Computed values

cubic indium arsenide (100)/cubic zinc gallate (100) junction, lattice match 2 / r²SCAN+rVV10 with HSE06 band edges / valence-band offset (film minus the substrate): 3.29 eV / conduction-band offset (film minus the substrate): -0.842 eV
tetragonal tellurium dioxide (110)/trigonal hafnium diselenide (0001) junction / r²SCAN+rVV10 with HSE06 band edges / valence-band offset (film minus the substrate): -0.336 eV / conduction-band offset (film minus the substrate): 2.79 eV
orthorhombic distrontium germanide (100)/rhombohedral alumina(01-12) junction / r²SCAN+rVV10 with HSE06 band edges / valence-band offset (film minus the substrate): 4.77 eV / conduction-band offset (film minus the substrate): -2.64 eV
rhombohedral zinc metatitanate (0001)/rhombohedral antimony telluride (0001) junction / r²SCAN+rVV10 with HSE06 band edges / valence-band offset (film minus the substrate): -1.59 eV / conduction-band offset (film minus the substrate): 2.96 eV
I-42d AgGaTe2(110) on P-4m2 InGaSb2(112) [zincblende (110)], fit 2 / r²SCAN+rVV10 (remark: not checked against measurements) / valence-band offset (film minus the substrate): -0.41 eV / conduction-band offset (film minus the substrate): 0.35 eV
cubic magnesium oxide (100)/orthorhombic AgCu2PS4(010) junction / r²SCAN+rVV10 with HSE06 band edges / valence-band offset (film minus the substrate): -0.594 eV / conduction-band offset (film minus the substrate): 3.61 eV
orthorhombic copper zinc silicon sulfide (110)/rhombohedral bismuth telluride (0001) junction / r²SCAN+rVV10 with HSE06 band edges / valence-band offset (film minus the substrate): 0.0824 eV / conduction-band offset (film minus the substrate): 2.52 eV
Pa-3 MgTe2(110) on Fm-3m NaCl(110), fit 2 / r²SCAN+rVV10 with HSE06 band edges / valence-band offset (film minus the substrate): 3.92 eV / conduction-band offset (film minus the substrate): -1.03 eV
tetragonal calcium tungstate (001)/monoclinic tantalum oxynitride (100) junction / r²SCAN+rVV10 with HSE06 band edges / valence-band offset (film minus the substrate): -2.27 eV / conduction-band offset (film minus the substrate): 0.236 eV
tetragonal Sr4P2O(101)/rhombohedral Ca2PI(0001) junction / r²SCAN+rVV10 with HSE06 band edges / valence-band offset (film minus the substrate): 1.39 eV / conduction-band offset (film minus the substrate): 0.97 eV
cubic gallium arsenide (111)A/rhombohedral indium monoselenide (0001) junction, lattice match 2 / r²SCAN+rVV10 with HSE06 band edges / valence-band offset (film minus the substrate): 1.30 eV / conduction-band offset (film minus the substrate): 1.49 eV
hexagonal cadmium sulfide (11-20)/tetragonal Cu2ZnSiTe4(110) junction / r²SCAN+rVV10 with HSE06 band edges / valence-band offset (film minus the substrate): -1.26 eV / conduction-band offset (film minus the substrate): 0.06 eV
tetragonal zinc thiogallate (100)/monoclinic zirconium trisulfide (001) junction / r²SCAN+rVV10 with HSE06 band edges / valence-band offset (film minus the substrate): -1.14 eV / conduction-band offset (film minus the substrate): 0.47 eV
monoclinic yttrium tantalate (11-1)/monoclinic hafnium oxide (11-1) junction / r²SCAN+rVV10 with HSE06 band edges / valence-band offset (film minus the substrate): -0.44 eV / conduction-band offset (film minus the substrate): -0.48 eV
cubic carbon(110)/trigonal silica(10-11) junction, lattice match 2 / r²SCAN+rVV10 with HSE06 band edges / valence-band offset (film minus the substrate): 2.49 eV / conduction-band offset (film minus the substrate): -0.0676 eV
hexagonal tungsten disulfide (0001)/monoclinic zinc pyrovanadate (110) junction / r²SCAN+rVV10 with HSE06 band edges / valence-band offset (film minus the substrate): 2.69 eV / conduction-band offset (film minus the substrate): 0.738 eV
cubic gallium arsenide (110)/orthorhombic calcium orthostannate (010) junction, lattice match 2 / r²SCAN+rVV10 with HSE06 band edges / valence-band offset (film minus the substrate): 2.60 eV / conduction-band offset (film minus the substrate): -0.566 eV
orthorhombic strontium stannate (001)/tetragonal AlInP2(112) [zincblende (110)] junction / r²SCAN+rVV10 with HSE06 band edges / valence-band offset (film minus the substrate): -2.98 eV / conduction-band offset (film minus the substrate): -1.59 eV
cubic lead telluride (100)/tetragonal platinum(II) sulfide (101) junction / r²SCAN+rVV10 with HSE06 band edges / valence-band offset (film minus the substrate): 0.469 eV
cubic gallium antimonide (100)/tetragonal tin monoxide (001) junction / r²SCAN+rVV10 with HSE06 band edges / valence-band offset (film minus the substrate): 0.528 eV / conduction-band offset (film minus the substrate): 0.900 eV
cubic lithium oxide (111)/cubic rubidium oxide (111) junction / r²SCAN+rVV10 with HSE06 band edges / valence-band offset (film minus the substrate): -2.04 eV / conduction-band offset (film minus the substrate): 1.88 eV
I-42d CuInS2(110) on P-4m2 AlInP2(100) [zincblende (110)] / HSE06 hybrid DFT (remark: not checked against measurements) / valence-band offset (film minus the substrate): -0.02 eV / conduction-band offset (film minus the substrate): -1.01 eV
monoclinic zirconium molybdate (11-1)/tetragonal tristrontium silicate (110) junction / r²SCAN+rVV10 with HSE06 band edges / valence-band offset (film minus the substrate): -2.42 eV / conduction-band offset (film minus the substrate): -3.71 eV
R-3m NaLuS2(0001) on P63/mmc WSe2(0001) / r²SCAN+rVV10 with HSE06 band edges / valence-band offset (film minus the substrate): 0.896 eV / conduction-band offset (film minus the substrate): 2.73 eV